DFT results

1. MoPd₂ (I4/mmm, no. 139): HSE03 volume of the unit cell (Z = 2) 88.96 Å³
2. scandium monogermanide (Pnma, no. 62): PBEsol volume of the unit cell (Z = 4) 148.4 Å³
3. Ag₂AuGa₄Li₃O₁₂Sc₂ (C2/m, no. 12): r2SCAN volume of the unit cell (48 atoms) 522.7 Å³, volume per atom 10.89 Å³
4. AgGa₃Y₂Zn₄ (P4̄m2, no. 115): LDA volume of the unit cell (10 atoms) 172.0 Å³, volume per atom 17.20 Å³